{"formula": "Ba6TeS5", "sg": "C2/m", "xc": "r²SCAN+rVV10", "mean atoms-in-molecules (AIM) charge on Ba [e]": 1.45, "mean atoms-in-molecules (AIM) charge on Te [e]": -1.37, "mean atoms-in-molecules (AIM) charge on S [e]": -1.47}
{"formula": "Ge3Sn2SeTe4", "sg": "Imm2", "case": "+2% (001) biaxial strain", "xc": "HSE", "cell volume per atom [A^3/atom]": 29.4}
{"formula": "IGZO glass (Ga:In:Zn = 36:32:32)", "xc": "r²SCAN+rVV10", "remark": "a learned potential made the glass", "average Ga Born effective charge Z* [e]": 2.89, "average In Born effective charge Z* [e]": 3.16, "average O Born effective charge Z* [e]": -2.04, "average Zn Born effective charge Z* [e]": 2.11}
{"formula": "Er2OS2", "sg": "P2_1/c", "xc": "r²SCAN", "single-crystal elastic constant C46 [GPa]": -0.8}